Calculated properties

| formula | symmetry | theory | result |
|---|---|---|---|
| MnCu3Zn6 | P21/m | r2SCAN | formation energy -0.1 eV atom⁻¹ |
| Y3AlC3 | Pmma | r2SCAN+rVV10 | Y 4d projected DOS at the Fermi level (states/eV per Y atom) 0.40; Al 3p projected DOS at the Fermi level (states/eV per Al atom) 0.25; C 2p projected DOS at the Fermi level (states/eV per C atom) 0.14 |
| Pd2AgHg | P4/mmm | SOGGA11 | formation energy -0.2 eV atom⁻¹ |
| SrZnPuO5 | No. 15 | r2SCAN | electron effective mass m_e* at 2° from c 3.8 m_0; m_e*[010] 8.8 m_0; m_e* at 2° from the (100) plane normal 20 m_0 |